{"compound": "orthorhombic Al2HfO5(011) surface", "space_group": "Cmcm", "method": "DFT (r2SCAN)", "surface energy γ [J/m2]": 1.07}
{"compound": "orthorhombic SrAgAl2Si(010) surface", "space_group": "Imm2", "system": "film 4.4 angstroms in thickness", "method": "vdW-DF-C09", "remark": "doubtful: it includes the strain energy of another functional's geometry", "surface energy γ [J/m2]": 1.18}